Computed values

GGA-PBEsol gives a Ni atom occupying a Co lattice site in Co1 Fe3 Nb2 [R-3m] (1 in 4) a substitutional energy of 0.0 eV.
HSE06+D3(BJ) predicts that Nb substituting for Ta in Ta2CSb2 [R-3m] (1 in 14) has a substitutional energy of -0.2 eV.
r2SCAN+D3(BJ) predicts that a Cl atom occupying a Se lattice site (next to 1 Ca and 5 La) in Ca1 La4 Se5 [I4/m] (1 in 15) has a substitutional energy of 0.8 eV.
r2SCAN meta-GGA predicts that an Al atom occupying a Ge lattice site in Fe5 Ge3 [P6_3/mcm] (1 in 12) (remark: doubtful) has a substitutional energy of -1.0 eV.
r2SCAN meta-GGA gives a Cu atom occupying a Ga lattice site in Au2 Ba1 Ga1 Ge1 [Cmme] (1 in 6) (remark: doubtful) a substitutional energy of 0.9 eV.
PET-OMat-S (machine-learned potential) gives Ir substituting for Co in Mn6CoPt [P4/mmm] (1 in 4) a substitutional energy of -0.3 eV.
GGA-PBEsol gives a Rh atom occupying a Co lattice site in inverse Heusler Fe2CoSi [F-43m] (1 in 8) a substitutional energy of 0.1 eV.
GGA-PBEsol gives a Ta atom occupying a Cr lattice site in C40 CrSi2 [P6_222] (1 in 9) (remark: doubtful) a substitutional energy of 0.5 eV.
GGA-PBEsol gives As substituting for Co in hcp Co [P63/mmc] (1 in 36) a substitutional energy of -0.3 eV.
r2SCAN meta-GGA predicts that a Cd atom occupying a Zn lattice site (site 2 of 3) in Hf2 Sc1 Zn9 [C2/m] (1 in 27) has a substitutional energy of 0.5 eV.
r2SCAN+SOC gives a Pd atom occupying a Nb lattice site in 211 MAX phase Nb2AlC (1 in 16) a substitutional energy of 2.1 eV.
GGA-PBEsol predicts that a Bi atom occupying a Sn lattice site (site 3 of 3) in Ni5 Sn7 [I4mm] (1 in 21) has a substitutional energy of 0.8 eV.
GGA-PBEsol gives a Sn atom occupying a Pd lattice site (4-fold site) in Pd2 Si1 [P31m] (1 in 18) a substitutional energy of 3.1 eV.
HSE06 hybrid DFT gives Li substituting for Ag (site 4 of 4) in Sr2Ag5Al3 [C222] (1 in 15) a substitutional energy of 0.1 eV.
GGA-PBEsol gives a Hg atom occupying an Au lattice site in At4 Au2 Zn1 [P-42m] (1 in 8) a substitutional energy of 0.1 eV.
GGA-PBEsol predicts that W substituting for Fe in FeIr3 [P4/mmm] (1 in 8) has a substitutional energy of -1.3 eV.
r2SCAN meta-GGA predicts that Ru substituting for Fe in Zr2Nb3Fe [R-3m] (1 in 4) has a substitutional energy of -1.5 eV.
r2SCAN meta-GGA predicts that Cd substituting for Zn in BaCaZnS3 [Cmcm] (1 in 6) has a substitutional energy of 0.5 eV.
r2SCAN meta-GGA gives a Si atom occupying a P lattice site (site 4 of 4) in Ga3 In2 P4 Sb1 [Cm] (1 in 12) a substitutional energy of 1.2 eV.
GGA-PBEsol predicts that Ge substituting for Nb in Nb3Ir [Pm-3n] (1 in 24) has a substitutional energy of 0.1 eV.
r2SCAN meta-GGA gives a Hf atom occupying an Y lattice site in Mg1 Rh1 Y1 [P31m] (1 in 9) a substitutional energy of 0.6 eV.
PET-MAD-S 1.6 (machine-learned potential) gives a Sc atom occupying a Hf lattice site in Al1 Hf1 Pd6 [P4/mmm] (1 in 4) a substitutional energy of 0.0 eV.
HSE06 hybrid DFT gives a P atom occupying a B lattice site in B3 Ru7 [P6_3mc] (1 in 12) (remark: doubtful: it includes the strain energy of another functional's geometry) a substitutional energy of 0.0 eV.
GGA-PBEsol gives a Ni atom occupying a Pd lattice site in a sheet of Fe1 O6 Pd2 (1 in 8) a substitutional energy of -1.0 eV.
HSE06 hybrid DFT predicts that a Zn atom occupying a Ni lattice site in Hf3 Ni1 Si3 [C2/m] (1 in 6) (remark: doubtful: it includes the strain energy of another functional's geometry) has a substitutional energy of 1.7 eV.
GGA-PBEsol gives a P atom occupying a S lattice site (site 1 of 2) in Cd5 S3 Se2 [Cm] (1 in 9) a substitutional energy of 2.2 eV.